orthorhombic barium orthosilicate (Pnma) by DFT (r2SCAN) -> formation enthalpy -3.2 eV/atom; vs observed: formation enthalpy = -2287.8 kJ/mol (298 K)
Hf4ON (Cmmm) by hybrid DFT (HSE06) (remark: doubtful: it includes the strain energy of another functional's geometry) -> formation enthalpy -1.5 eV/atom
trigonal In₃AlN₃P (P3m1) by DFT (PBEsol) -> formation enthalpy -0.2 eV/atom
orthorhombic Hf₂Zn₃Si (Fmmm) by hybrid DFT (HSE06) -> formation enthalpy -0.4 eV/atom
tetragonal TaNiRh (I4mm) by DFT (r2SCAN) -> formation enthalpy -0.4 eV/atom
tetragonal CaNiSb (I4₁md) by DFT (r2SCAN) -> formation enthalpy -0.7 eV/atom
orthorhombic Y₆Al₃O (Cmc2₁) by DFT (r2SCAN) -> formation enthalpy -0.9 eV/atom
monoclinic indium(III) telluride (Cc) by r2SCAN+rVV10 -> formation enthalpy -0.4 eV/atom; vs observed: In2Te3 (F-43m): formation enthalpy = -47 kcal/mol (298 K)
monoclinic Ca₇CdHf₁₂O₃₂ (Cm) by DFT (r2SCAN) -> formation enthalpy -3.5 eV/atom
hexagonal Ti₃Ni₂Zn₃ (P-62m) by DFT (r2SCAN) -> formation enthalpy -0.3 eV/atom
Y5Si2Sb2 (Cmce) by DFT (r2SCAN) -> formation enthalpy -1.1 eV/atom
hexagonal Lu₂TeSeH₂ (P-6m2) by DFT (PBEsol) -> formation enthalpy -1.3 eV/atom
trigonal CsTlSiF₆ (P312) by DFT (r2SCAN) -> formation enthalpy -3.1 eV/atom
beta-Mn-type Mo₃Al₂C by hybrid DFT (HSE06) (remark: doubtful: it includes the strain energy of another functional's geometry) -> formation enthalpy -0.2 eV/atom
FeBi2 (I4/mcm) by DFT (r2SCAN) -> formation enthalpy 0.4 eV/atom
triclinic Bi₄Ru₆O₁₉ (P1) by DFT (r2SCAN) -> formation enthalpy -1.1 eV/atom